First-principles data

Ti3Zn2Al (Cmmm); HSE06; formation energy per atom: -0.25 eV per atom
Ga8SbAs7 (F-43m); r²SCAN+rVV10; formation energy per atom: -0.39 eV per atom
tetragonal Au₄Ti (I4/m); rMS-RPBEl (remark: doubtful: it includes the strain energy of another functional's geometry); formation energy per atom: -0.37 eV per atom
CaZrGe2O7 (C2); r2SCAN; formation energy per atom: -2.68 eV per atom
trigonal RhLiNa₂H₆ (P3̄m1); PBEsol; formation energy per atom: -0.41 eV per atom
tetragonal Pt₃Hf₂Ca (P4/mmm); AM05 (remark: doubtful: it includes the strain energy of another functional's geometry); formation energy per atom: -0.95 eV per atom
cubic Cr₂AgSe₄ (Fd3̄m); r2SCAN; formation energy per atom: -0.65 eV per atom
HfNi4Ga3 (P4/mmm); r2SCAN; formation energy per atom: -0.43 eV per atom
orthorhombic Zr₂MnLaN₄ (Cmcm); r2SCAN; formation energy per atom: -1.55 eV per atom
TbGa3(BO3)4 (R32); r2SCAN; formation energy per atom: -2.60 eV per atom
Zr4NS (I41md); r2SCAN; formation energy per atom: -1.22 eV per atom
tetragonal GaYAg₂Se₄ (I4̄); PET-MAD-S 1.6 (machine-learned potential); formation energy per atom: -0.87 eV per atom